First-principles data

| Formula | Space group | Method | Average phonon frequency of the Mg atoms [cm^-1] | Average phonon frequency of the F atoms [cm^-1] |
|---|---|---|---|---|
| rutile MgF$_{2}$ | P4$_{2}$/mnm, tetragonal | DFT (r2SCAN) | 350 | 315 |